formula, space group, theory, remark, result
YClBr2, #12, LDA, without LO-TO splitting, highest-frequency Γ mode without LO–TO splitting 266 1/cm
Ga(010)/monolayer WSe2 contact, -, r2SCAN+rVV10 with HSE06 band edges, "this method failed a lab check: a barrier's change between two contacts, against spectra", barrier height ΦBn 0.817 eV; barrier height ΦBp 0.932 eV
CdSiN2, #26, DD-r2SCANH with spin-orbit coupling, -, lowest direct band-to-band transition energy minus band gap in DD-r2SCANH 0.00 eV
FrGd2F7, Cmmm, HSE, -, computed smallest direct gap 8.40 eV; computed E_gap with SO coupling 8.07 eV
Ag2AuGa, #123, r²SCAN, -, mean Bader charge on silver atoms 0.05 e; mean Bader charge on gold atoms -0.55 e; mean Bader charge on gallium atoms 0.45 e
ScPtCuZn, #216, r²SCAN, -, single-crystal elastic constant C11 154 GPa; single-crystal elastic constant C12 129 GPa; single-crystal elastic constant C44 54.1 GPa
Pt5Te4, P21/c, PBEsol+DMFT at 600 K with a fixed double counting, -, magnetic-ion contribution to the states at the poorer edge of the DMFT gap (0 if there is no gap or a wide band sets it) 0.00 %
ZnGeF4, #15, HSE, -, computed monolayer band gap 5.12 eV